DFT results

At the DFT (PBEsol) level, tetragonal La1 Na1 O6 Zr2 [P4/mmm] (remark: doubtful) shows an electron effective mass of 0.58 m0. According to SCAN, TiPtCu2 [P4/mmm] has an average DOS within approximately ±0.2 eV of the Fermi level of 1.149 states/eV per atom and a ⟨vF⟩ of 2.645 10⁵ m/s. According to r2SCAN and r2SCAN+rVV10, In2TeSe2 [I41md] (remark: signs depend on the cell's orientation) has a r33^ion of -0.47 pm/V, a r51^ion of -1.16 pm/V and a r13^ion of -0.02 pm/V. According to r2SCAN+rVV10 with HSE06 band edges, In(101) on top of MgO(110) has a ΦBn of 2.81 eV. According to r2SCAN+rVV10, tetragonal iron indium selenide (FeIn2Se4) [I-42m] (evaluated at temperature T = 600 K) has a lattice thermal conductivity κL of 2.4 W/(m K), an isotopically pure κph of 2.4 W/(m K), a lattice thermal conductivity κL for 100 nm grains of 1.7 W/(m K), a thermal diffusivity due to phonons of 1.6 mm²/s, a CV/V of 1.50 MJ/(m³ K) and a mode-heat-capacity-weighted average anharmonic linewidth as a percentage of frequency of 2.7. According to MACE-MPA-0 (machine-learned potential), tetragonal Co2 Cu1 In1 [P4/mmm] (remark: doubtful: it relaxed to a cell whose proportions differ from the given one's by over 8%) has a lowest q = 0 optical phonon frequency ν_opt (minus sign if imaginary) of 30.19 cm⁻¹. According to r2SCAN meta-GGA, tetragonal Al4 Sc1 Ta2 [I4/mmm] has a mean formation energy of a set of vacancies of 2.64 eV. At the r2SCAN meta-GGA level, Ba4Bi2O [I4mm] shows a computed min. direct gap of 0.924 eV. According to r2SCAN meta-GGA, tetragonal F8 K3 Np1 [I4/mmm] has a splitting between the top valence band and the next same-spin band of 0.00 eV and an energy separation between the spin-up and spin-down valence-band maxima of 1.65 eV. According to r2SCAN meta-GGA, triclinic O5 Te1 Tl4 [P-1] has a minimum Te–O interatomic distance of 1.89 Å and a minimum Tl–O interatomic distance of 2.36 Å. At the r2SCAN meta-GGA level, trigonal Fr1 Ho1 K2 O8 P2 [P-3m1] (remark: 4f levels left out) shows an energy above hull (E_hull) of 0.0 meV atom⁻¹, a density of 4.88 g/cm^3 and a formation energy with SOC of -2.811 eV per atom. According to r2SCAN meta-GGA, monoclinic Au2 Cd3 Cs2 [C2/m] has a ρ × λ (worst axis) of 86.3 ×10⁻¹⁶ Ω m². According to r2SCAN meta-GGA, trigonal O6 Pu1 Rh1 Sr1 [P-31c] has a magnetic moment per atom of 0.0 μB per atom. According to r2SCAN+rVV10, amorphous 46Nb2O5-54TiO2 (mol%) (remark: a learned potential made the glass; this method failed its lab check; its conductivities tend to be low) has a thermal conductivity at 600 K from Allen-Feldman theory of 1.08 W/(m K). According to r2SCAN+U shifted to the HSE06 gap, monoclinic Ca2 Cr1 Hf1 O6 [P2_1/c] has a computed excess of the optical onset over the energy gap of 0.30 eV, a direct absorption edge (α = 10 μm⁻¹) of 2.66 eV, an absorption coefficient at 589 nm from direct transitions of 0.00 per μm and a photovoltaic efficiency limit of a 0.5 μm film from direct optical transitions of 9.1 %. At the r2SCAN meta-GGA level, K2Ca2NpO6 [C2/m] shows an electron effective mass of 24.00 m0. According to HSE06 hybrid DFT, rhombohedral Fe2 Mg1 O6 Pd1 [R3] has a computed smallest valence-to-conduction band separation at the same k-point of 2.72 eV. At the HSE12s level, hexagonal Ga1 Sn2 Ti6 [P-62m] shows a computed band-gap energy of 0.0 eV. At the r2SCAN meta-GGA level, tetragonal Al1 As1 Ga2 P2 [I4/mmm] shows a lowest q = 0 optical phonon frequency ν_opt (minus sign if imaginary) of 49.32 cm⁻¹. According to r2SCAN meta-GGA, the (110) facet of cubic Ba2 H6 Ru1 [Fm-3m] (terminated by 2 H over Ba2RuH2) has a filled surface-state position with respect to the VB maximum of 0.32 eV and an average surface stress (fxx + fyy)/2 (positive in tension) of 0.4 N/m. According to r2SCAN with HSE06 band edges, an aluminum antisite on the calcium site (Al_Ca) in beta-Ca3Al2N4 (4e site (0, 0.1, 0.25)) has a transition level ε(+1/0) measured from the VBM of 2.87 eV, a donor ionization energy (+1/0) of 0.88 eV, an acceptor ionization energy (0/-1) of 3.32 eV and a transition level ε(0/-1) measured down from the CBM of 0.43 eV. According to HSE06 hybrid DFT, orthorhombic Bi1 Pd5 [Cmme] (+2.25% strain applied along the [100] axis) has a volume per atom of 16 Å³/atom. According to HSE06 hybrid DFT, cubic F12 Fr4 Hg3 Rb1 [Im-3m] has a size of the largest magnetic moment inside any mercury atomic sphere of 0.12 Bohr magnetons. At the r2SCAN+rVV10 level, monoclinic K1 S8 Sb5 [Pc] shows a formation energy from the elements of -0.5 eV per atom. According to r2SCAN meta-GGA, tetragonal Ge1 S4 Zn2 [I-42m] (evaluated at temperature T = 300 K) has a cubic anharmonic force as a percentage of the harmonic force at classical thermal displacements of 17, a four-phonon percentage of the total scattering rate of heat-carrying phonons of 10 and a 100 × κC/(κP + κC) of 1. According to HSE06+SOC, holes in MoO3 [Cmcm] has a (S²σ/τ)_max at T = 300 K of 32 ×10¹⁰ W/(m K² s), a (S²σ/τ)_max at T = 600 K of 63 ×10¹⁰ W/(m K² s) and a (S²σ/τ)_max at T = 900 K of 86 ×10¹⁰ W/(m K² s). At the r2SCAN meta-GGA level, Cu7Ag [P4/mmm] shows a resistivity ρa at T = 300 K of 2.1 μΩ-cm and a resistivity parallel to c at 300 K of 2.3 μΩ-cm. According to r2SCAN meta-GGA, orthorhombic In2 Ni1 Y1 [Cmcm] has a lattice vibrational free energy at 50 K of 24 meV atom⁻¹, a lattice vibrational free energy at 100 K of 19 meV atom⁻¹, a lattice vibrational free energy at 200 K of -5 meV atom⁻¹, a lattice vibrational free energy at 298 K of -39 meV atom⁻¹, a lattice vibrational free energy at 600 K of -190 meV atom⁻¹ and a lattice vibrational free energy at 1000 K of -449 meV atom⁻¹. According to r2SCAN meta-GGA, orthorhombic Au1 Ga4 Ni1 Y2 [Amm2] has an ε″ (interband, 3 eV) of 16 and an ε″ (interband, 5 eV) of 9.5. At the rVV10 level, trigonal F1 Mn1 Se1 [P3m1] (sheared by +0.75% between the [11-20] and [1-100] axes) shows an average DOS within approximately ±0.2 eV of the Fermi level of 0.376 states/eV per atom, a ⟨vF⟩ of 2.817 10⁵ m/s, a spin polarisation of the electronic states near the Fermi level of 99.74 %, a maximum spin magnetic moment on a single atom of 3.779 Bohr magnetons, an E_strained − E_unstrained of 0.039 meV atom⁻¹ and a shear stress of 0.104 GPa. At the r2SCAN+rVV10 with HSE06 band edges level, P4/mcc TaTe4(100) on Fm-3m TmN(100) (remark: this method failed a lab check: a barrier's change between two metals on one substrate; 4f levels left out) shows a ΦBn of 0.613 eV and a ΦBp of 0.323 eV. At the r2SCAN+rVV10 level, amorphous Si78B13Ca9 oxynitride with 10% N (remark: a learned potential made the glass) shows a harmonic vibrational heat capacity per unit mass at 100 K of 0.262 J g⁻¹ K⁻¹, a harmonic vibrational heat capacity per unit mass at 150 K of 0.413 J g⁻¹ K⁻¹, a harmonic vibrational heat capacity per unit mass at 200 K of 0.541 J g⁻¹ K⁻¹, a harmonic vibrational heat capacity per unit mass at 250 K of 0.650 J g⁻¹ K⁻¹, a harmonic vibrational heat capacity per unit mass at 300 K of 0.742 J g⁻¹ K⁻¹ and a harmonic vibrational heat capacity per unit mass at 400 K of 0.882 J g⁻¹ K⁻¹.